ScLi3O3 (R-3) was studied in r²SCAN+rVV10, where its volumetric mass density equals 2.85 g/cm3, its decomposition energy ΔEd (compound minus competing phases) equals 50 meV atom⁻¹ and its cohesive energy of the solid equals 5.21 eV atom⁻¹.

Ru2LuSi2 (I4/mmm) was studied in r2SCAN, where its shear elastic modulus equals 84 GPa and its E equals 217 GPa.

A neutral sulfur antisite on the molybdenum site (S_Mo) (next to 5 S and 1 Se) in Mo3TiS7Se (Pm) (24-atom cell, from the pure elements) was studied in MACE-MPA-0 (machine-learned potential) (remark: doubtful: it includes the strain energy of another functional's geometry), where its E_f equals 5.27 eV.

SnIn2ZnAs4 (I-42m) was studied in GW (G0W0 from HSE06), where its calculated minimum direct band gap equals 0.66 eV, its quasiparticle renormalization factor Z at the VBM equals 0.75, its quasiparticle residue at the bottom of the conduction band equals 0.77, its calculated band gap with SOC equals 0.56 eV and its calculated direct gap Eg,dir with spin-orbit coupling included equals 0.56 eV.

Within HSE06, a (110) slab of ScNaCs2H6 (about 9 Å thick, with F for the outermost H) is found to have a calculated Eg (direct) of 4.186 eV.

Within HSE06, the Cu4Pt3(11-20) surface (R3m) (6.7 Å film) is found to have a DOS near EF (about ±0.2 eV) of 0.370 states/eV per atom.

P-3m1 Ba3MgNb2O9(0001) on Cmcm Ta3N5(110) was studied in r²SCAN+rVV10, where its W_sep equals 1.50 J/m2, its shortest nearest-neighbor distance across the interface equals 2.05 Å and its interfacial dipole equals -3.11 eV.

K4P4O12·2H2O (P-1) was studied in HSE06, where its calculated minimum direct band gap equals 7.08 eV and its calculated band gap with SOC equals 7.08 eV.

Within r²SCAN + SOC, Ba6Ge2NF (P2_1/c) (remark: The undoped crystal's own electrons and holes change the coefficient by 10 μV/K or more up to 10¹⁸ per cm³ at 600 K and up to 10¹⁹ at 900 K, and the second set's often at heavier doping and lower temperature too. Those values hang on the gap, and on giving electrons and holes the same relaxation time. r2SCAN usually makes a gap too narrow. HSE06 gives these bands a gap of 0.78 eV) is found to have an undoped electrical conductivity over relaxation time at 300 K of 1.8e-05 ×10¹⁸ per Ω m s, an undoped electrical conductivity over relaxation time at 600 K of 0.020 ×10¹⁸ per Ω m s and an undoped electrical conductivity over relaxation time at 900 K of 0.26 ×10¹⁸ per Ω m s.

Within r²SCAN+rVV10, Y5PTe4 (I4/mmm) is found to have a worst-axis resistivity scaling figure of merit ρ0 × λ of 103 ×10⁻¹⁶ Ω m².

Within r2SCAN, NpAgSr2O6 (C2/m) is found to have a maximum spin moment within an atomic sphere of 1.07 μB.

Within r2SCAN, PdLa2Si2 (C2/m) is found to have a real dielectric function ε1(633 nm) of 4.3 and an imaginary part of the dielectric function at 633 nm of 17.

Within r2SCAN, MgZrCu3 (Cmcm) is found to have a D(EF) of 0.54 per eV per atom.

Within r²SCAN+rVV10, C2O3F6 (P-1) is found to have an electron effective mass at 7° from the a axis of 3.4 m_0 and an effective electron mass at 11° to the c direction of 17 m_0.

Pt13La3B2 (P6/mmm) was studied in r2SCAN, where its La 5d electron count per atom (filled states) equals 2.0, its occupied La 5d band center relative to the Fermi level equals -3.50 eV, its La 4f electron count per atom (filled states) equals 0.2, its occupied La 4f band center relative to the Fermi level equals -2.44 eV, its Pt 5d electron count per atom (filled states) equals 8.9 and its occupied Pt 5d band center relative to the Fermi level equals -3.47 eV.

LiSbB2O6 (P2_1/c) was studied in r2SCAN, where its energy above the ground-state hull equals 39 meV atom⁻¹, its cohesive energy of the solid equals 5.53 eV atom⁻¹, its volumetric mass density equals 4.15 g/cm3 and its formation energy per atom including spin-orbit coupling equals -2.172 eV atom⁻¹.